Calculated properties

YAlO2S [P4mm] was studied in r2SCAN meta-GGA, where its minimum aluminum–oxygen bond distance d$_{min}$ equals 1.90 Å, its minimum yttrium–oxygen bond distance d$_{min}$ equals 2.27 Å and its minimum aluminum–sulfur bond distance d$_{min}$ equals 2.28 Å.